Computed values

[r2SCAN] Pu2C3-type lutetium sesquicarbide: dNN(C–C) = 1.34 Å, nearest-neighbour bond length d(Lu–C) = 2.42 Å
[r2SCAN] BaCuF5 (Immm): nearest-neighbour bond length d(Cu–F) = 1.76 Å, nearest-neighbour bond length d(Ba–F) = 2.66 Å
[r2SCAN] Fr2PtH6 (Fm-3m): nearest-neighbour bond length d(Pt–H) = 1.64 Å, nearest-neighbour bond length d(Fr–H) = 3.30 Å
[r2SCAN] SnIrSe (P21/c): nearest-neighbour bond length d(Ir–Se) = 2.46 Å, nearest-neighbour bond length d(Sn–Ir) = 2.65 Å
[r2SCAN] Ca3Fe4Ga4 (I-43m): dNN(Fe–Fe) = 2.41 Å, nearest-neighbour bond length d(Fe–Ga) = 2.42 Å, nearest-neighbour bond length d(Ca–Ga) = 3.12 Å
[r2SCAN+rVV10] V2Te9 (C2/c): dNN(Te–Te) = 2.67 Å, nearest-neighbour bond length d(V–Te) = 2.79 Å
[r2SCAN] LiErSe2 (R-3m): nearest-neighbour bond length d(Er–Se) = 2.83 Å, nearest-neighbour bond length d(Li–Se) = 2.83 Å
[r2SCAN+U] Ce4MoO10 (R-3m): nearest-neighbour bond length d(Mo–O) = 2.09 Å, nearest-neighbour bond length d(Ce–O) = 2.32 Å
[r2SCAN] Sr5Ca4Mg (P4/mmm): nearest-neighbour bond length d(Sr–Mg) = 3.61 Å, nearest-neighbour bond length d(Sr–Ca) = 4.11 Å
[r2SCAN] Ca2InRhO6 (P21/c): nearest-neighbour bond length d(Rh–O) = 1.92 Å, nearest-neighbour bond length d(In–O) = 2.13 Å, nearest-neighbour bond length d(Ca–O) = 2.30 Å
[r2SCAN+rVV10] C13H13FN2OS (P-1): nearest-neighbour bond length d(C–S) = 1.68 Å
[r2SCAN+U] Sr2MnTiO6 (Pm-3m): nearest-neighbour bond length d(Mn–O) = 1.89 Å, nearest-neighbour bond length d(Ti–O) = 1.92 Å, nearest-neighbour bond length d(Sr–O) = 2.69 Å
[r2SCAN] RbCr3S5 (C2/m): nearest-neighbour bond length d(Cr–S) = 2.35 Å, nearest-neighbour bond length d(Rb–S) = 3.28 Å
[r2SCAN] CuZn(SeO3)2 (P21/c): nearest-neighbour bond length d(Se–O) = 1.71 Å, nearest-neighbour bond length d(Zn–O) = 1.93 Å, nearest-neighbour bond length d(Cu–O) = 1.97 Å
[r2SCAN+rVV10] Zr2NbTe4 (C2/m): nearest-neighbour bond length d(Nb–Te) = 2.82 Å, nearest-neighbour bond length d(Zr–Te) = 2.87 Å
[r2SCAN] AgPS (Pnma): nearest-neighbour bond length d(P–S) = 2.07 Å, nearest-neighbour bond length d(Ag–P) = 2.41 Å
[r2SCAN] Zr3Pt3ZnAl2 (Amm2): nearest-neighbour bond length d(Pt–Al) = 2.54 Å, nearest-neighbour bond length d(Pt–Zn) = 2.65 Å, nearest-neighbour bond length d(Zr–Pt) = 2.81 Å
[r2SCAN+rVV10] Cs2Co2PdSe4 (Fmmm): nearest-neighbour bond length d(Co–Se) = 2.36 Å, nearest-neighbour bond length d(Pd–Se) = 2.47 Å, nearest-neighbour bond length d(Cs–Se) = 3.58 Å
[r2SCAN] BaPt6Ga12 (R-3m): nearest-neighbour bond length d(Pt–Ga) = 2.52 Å, nearest-neighbour bond length d(Ba–Ga) = 3.32 Å
[r2SCAN] Ba3Zn11 (Immm): dNN(Zn–Zn) = 2.52 Å, nearest-neighbour bond length d(Ba–Zn) = 3.20 Å
[r2SCAN] Ca2Ru2Ge2C (C2/m): nearest-neighbour bond length d(Ru–C) = 1.85 Å, nearest-neighbour bond length d(Ru–Ge) = 2.45 Å, nearest-neighbour bond length d(Ca–C) = 2.71 Å
[r2SCAN] Ca10(AsO4)6S (P-3): nearest-neighbour bond length d(As–O) = 1.68 Å, nearest-neighbour bond length d(Ca–O) = 2.32 Å, nearest-neighbour bond length d(Ca–S) = 3.00 Å
[r2SCAN+U] Ca2NbWO6 (P21/c): nearest-neighbour bond length d(Nb–O) = 1.99 Å, nearest-neighbour bond length d(W–O) = 2.10 Å, nearest-neighbour bond length d(Ca–O) = 2.33 Å
[r2SCAN+U] Li8Mn2Pa2O11 (P1): nearest-neighbour bond length d(Li–O) = 1.88 Å, nearest-neighbour bond length d(Mn–O) = 2.05 Å, nearest-neighbour bond length d(Pa–O) = 2.06 Å
[r2SCAN] La3Cu4In2 (C2/m): dNN(Cu–Cu) = 2.57 Å, nearest-neighbour bond length d(Cu–In) = 2.64 Å, nearest-neighbour bond length d(La–Cu) = 3.00 Å
[r2SCAN] CaPdCuGe2 (I-4m2): nearest-neighbour bond length d(Cu–Ge) = 2.47 Å, nearest-neighbour bond length d(Pd–Ge) = 2.47 Å, nearest-neighbour bond length d(Ca–Ge) = 3.23 Å
[r2SCAN] HfZr2Pd4P4 (Pm): nearest-neighbour bond length d(Pd–P) = 2.38 Å, nearest-neighbour bond length d(Zr–P) = 2.58 Å, nearest-neighbour bond length d(Hf–P) = 2.66 Å
[r2SCAN] Li7H5O (Cmcm): nearest-neighbour bond length d(Li–H) = 1.86 Å, nearest-neighbour bond length d(Li–O) = 1.86 Å
[r2SCAN] Li3UNp2S6 (C2/m): nearest-neighbour bond length d(Li–S) = 2.77 Å, nearest-neighbour bond length d(U–S) = 2.80 Å, nearest-neighbour bond length d(Np–S) = 2.81 Å
[r2SCAN] Co2ZnB (C2/m): dNN(B–B) = 1.81 Å, nearest-neighbour bond length d(Co–B) = 1.99 Å, nearest-neighbour bond length d(Zn–B) = 2.44 Å
[r2SCAN] SrPd3Se4 (Pm-3n): nearest-neighbour bond length d(Pd–Se) = 2.50 Å, nearest-neighbour bond length d(Sr–Se) = 3.06 Å
[r2SCAN] Rh5Ir (P4/mmm): dNN(Rh–Rh) = 2.68 Å, nearest-neighbour bond length d(Rh–Ir) = 2.69 Å